At the GGA-PBEsol level, LaIr2Zn2 [I4/mmm] shows a cell volume V of 181.1 Å³, a number of formula units Z of 2 and a volume per atom of 18.11 Å³. According to GGA-PBEsol, orthorhombic FeCo3 [Cmmm] has a cell volume V (8 atoms) of 84.69 Å³ and a volume per atom of 10.59 Å³. At the r²SCAN level, NiSeS [Pmn21] shows a cell volume V of 102.7 Å³ and a number of formula units Z of 2. At the r²SCAN level, tetragonal ordered Ge0.25Si0.75 [P-4m2] shows a cell volume V of 82.88 Å³, a number of atoms in the cell of 4 and a volume per atom of 20.72 Å³. At the r²SCAN level, monoclinic UPt7Ag2 [C2/m] shows a cell volume V of 331.8 Å³ and a number of atoms in the cell of 20. According to r²SCAN, rhombohedral Sc4MgAgIn2 [R-3m] has a cell volume V (hexagonal axes) of 523.0 Å³ and a number of formula units Z of 3. According to r²SCAN, SrGa2Te4 [Cccm] has a cell volume V of 945.8 Å³, a number of formula units Z of 4 and a volume per atom of 33.78 Å³. According to r²SCAN, orthorhombic La3Pt2Cu2Si4 [Immm] has a cell volume V (Z = 2) of 438.2 Å³.